Mg3TeO6 (R-3), at 600 K by r²SCAN → lattice thermal conductivity along the a axis 4.2 W/mK, b-direction phonon thermal conductivity kph 4.2 W/mK, c-axis lattice thermal conductivity 4.2 W/mK
GaKRb2Cl6 (P-3m1) by HSE06 → theoretical Eg^dir 4.77 eV, theoretical band gap in the presence of spin-orbit coupling 4.77 eV
UAg2CeO2Te2 (P4mm) by r²SCAN → volume 21.6 Å^3/atom
Sn2InZnBa (I-4m2) by r²SCAN (remark: metallic, and in good metals electrons carry most of the heat) → bulk modulus divided by modulus of rigidity 3.37, longitudinal wave velocity 3.07 km s⁻¹, transverse sound velocity 1.42 km s⁻¹, mean sound speed 1.60 km s⁻¹, characteristic Debye temperature Θ 155 K, theoretical minimum κL 0.35 W/mK
Al3Zr2 (Fdd2), (100) facet, 11.9 Å film by HSE06 (remark: doubtful: it includes the strain energy of another functional's geometry) → surface formation energy 1.89 J/m2
ZnNi4Sc2Ge3 (P-4m2) by r²SCAN → volume 14.7 Å^3/atom
film of PdF4(110) on InGaN2(010) [wurtzite (10-10)] by r²SCAN+rVV10 → W_sep 1.91 J/m2, shortest film–substrate distance 1.50 Å, potential step due to the interface dipole 3.79 eV
FeMnTaHf (F-43m) by r²SCAN → distance between the nearest hafnium and iron atoms 2.67 Å, distance between the nearest hafnium and manganese atoms 2.67 Å, distance between the nearest tantalum and manganese atoms 2.67 Å